DFT results

mitrofanovite Pt3Te4 (R-3m) | DFT (r2SCAN) | Drude plasma frequency in the a direction: 4.7 eV | ħω_p,c: 2.7 eV
Al2 Pt5 Y1 (I4/mmm) | PBEsol + SOC | intraband plasma frequency Ωp: 3.8 eV | Fermi-surface rms of the electron group velocity: 0.65 ×10⁶ m/s | Allen–Dynes logarithmically averaged phonon energy: 12 meV | coupling-weighted RMS phonon energy: 17 meV | electron-phonon coupling constant λ times mean square phonon energy: 46 meV² | phonon energy ħω where cumulative λ(ω) reaches λ/2: 12 meV